Simulation summary

RbSb2O4(PO4) in C2/c
functional: r2SCAN
electrons per atom (filled shells, Rb 4p): 6.0
band centre from the valence band top (filled shells, Rb 4p): -7.95 eV
electrons per atom (filled shells, Sb 5s): 0.7
band centre from the valence band top (filled shells, Sb 5s): -8.25 eV
electrons per atom (filled shells, Sb 5p): 1.1
band centre from the valence band top (filled shells, Sb 5p): -4.93 eV

AgNiCu2 in Pmm2
functional: HSE06
remark: doubtful: it includes the strain energy of another functional's geometry
formation energy: 0.17 eV/atom

NpRu2RhB2 in Cmmm, Mössbauer signal from 237Np nuclei
functional: r2SCAN
isomer shift against NpAl2 (Np): -5 mm/s

SrTaNO2 in Pmc2_1
functional: PBEsol
remark: doubtful
hole mass (harmonic mean over directions): 0.701 m_e

boehmite (AlO(OH)) in Cmc2_1
functional: r2SCAN and r2SCAN+rVV10
static dielectric constant: 7.2

Ti4GePN2 in P-6m2
functional: r2SCAN
calculated band gap: 0.00 eV

TlTaS4 in C2/c
functional: r2SCAN+rVV10
energy above hull: 66 meV/atom
cohesive energy: 4.57 eV/atom
density: 5.62 g/cm³
formation energy with spin-orbit coupling: -0.707 eV/atom

Zr6FeGa2 in P-62m, neutral nitrogen at an interstitial site, simulation box of 27 atoms
functional: PBEsol
density of states within about 0.4 eV of the Fermi level: 0.950 states/eV per atom

ordered Mg0.75Cd0.25Te in P-43m, conduction electrons
functional: PBEsol on HSE06 bands + SOC
highest phonon energy: 35 meV

Na2LiAlI4 in I4/mmm
functional: WC
mean electron effective mass: 0.19 m_e

CaYCuTeS2 in Cmcm, T = 600 K
functional: r2SCAN
median speed (heat carriers along the best direction): 1.7 km/s
median lifetime (heat carriers along the best direction): 3.8 ps

Ti5FeZn4 in P4/mmm
functional: r2SCAN
magnetisation: 0.028 T
spin polarisation at Fermi level: 18 %

Zr3TiIn2C2 in P3m1
functional: PBEsol
lowest optical phonon at the zone centre (negative if imaginary): 64.92 cm⁻¹
resistivity from phonons at 300 K (in the basal plane): 10.43 μΩ cm
resistivity from phonons at 300 K (along c): 60.34 μΩ cm
electrons' mean free path at 300 K: 14.87 nm

LiTcO4·3H2O in P6_3mc
functional: r2SCAN+rVV10
mean electron effective mass: 21.00 m_e

ordered Cd0.75Zn0.25S in P-43m, nitrogen replacing sulfur
functional: r2SCAN with HSE06 band edges
unpaired electrons (charge +3): 2
unpaired electrons (charge +2): 1
unpaired electrons (charge +1): 0.00
unpaired electrons (charge 0): 1
unpaired electrons (charge -1): 0.00

V3C2 in R-3c, neutral carbon vacancy, simulation box of 40 atoms
functional: LDA
density of states within about 0.4 eV of the Fermi level: 0.590 states/eV per atom